Computed values

formula	symmetry	case	theory	lowest zone-center optical phonon frequency (negative if imaginary) [cm⁻¹]
Zn2CdHgS3Se	Pm	-2.4% biaxial strain in the (001) plane	DFT-PBEsol	20.74